Task: estimate the r2SCAN result for a random alloy of Fe0.5Al0.5Pt3 (Pm-3m).
Answer: mean sizes of spin moments in atomic spheres (Fe) 3.62 μB and mean sizes of spin moments in atomic spheres (Pt) 0.06 μB

Task: estimate the r2SCAN result for a chemically disordered alloy of Mn₀.₂₅Fe₀.₇₅Pd (P4/mmm).
Answer: mean sizes of spin moments in atomic spheres (Fe) 3.28 μB, mean sizes of spin moments in atomic spheres (Mn) 4.03 μB and mean sizes of spin moments in atomic spheres (Pd) 0.37 μB